With r2SCAN meta-GGA, we obtain for monoclinic TaNb6Mo2 (C2/m) a minimum Nb–Mo interatomic distance of 2.77 Å, a minimum Nb–Nb interatomic distance of 2.78 Å and a minimum Ta–Mo interatomic distance of 2.79 Å. Calculations on Pd3PtB2 (Pm) with r2SCAN meta-GGA yield a minimum Pt–B interatomic distance of 2.08 Å and a minimum Pd–B interatomic distance of 2.13 Å. With r2SCAN meta-GGA, we obtain for tetragonal Mg5AuGa4 (P4/mmm) a minimum Mg–Au interatomic distance of 2.83 Å and a minimum Mg–Ga interatomic distance of 2.88 Å. Calculations on EuTl3 (Pm-3m) with r2SCAN meta-GGA yield a minimum Eu–Tl interatomic distance of 3.43 Å. Calculations on Rb2Eu2SbAs (P4mm) with r2SCAN+rVV10 yield a minimum Eu–As interatomic distance of 3.06 Å, a minimum Eu–Sb interatomic distance of 3.24 Å, a minimum Rb–Sb interatomic distance of 3.55 Å and a minimum Rb–As interatomic distance of 3.59 Å. With r2SCAN meta-GGA, we obtain for orthorhombic SrLaMg10 (Pmmm) a minimum Mg–Mg interatomic distance of 3.01 Å, a minimum La–Mg interatomic distance of 3.51 Å and a minimum Sr–Mg interatomic distance of 3.56 Å. With r2SCAN+rVV10, we obtain for monoclinic Tl3La2AcTe6 (C2/m) a minimum La–Te interatomic distance of 3.24 Å, a minimum Ac–Te interatomic distance of 3.31 Å and a minimum Tl–Te interatomic distance of 3.44 Å. With r2SCAN+rVV10, we obtain for triclinic HoPSe2S2 (P-1) a minimum P–S interatomic distance of 2.00 Å, a minimum P–Se interatomic distance of 2.22 Å and a minimum Ho–S interatomic distance of 2.70 Å.